crystal	space group	method	formation energy from the elements [eV per atom]	observed
trigonal Cu3P	P-3m1, no. 164	r2SCAN meta-GGA	-0.01	Cu3P (P63cm): formation enthalpy -36.2 kcal/mol (298 K)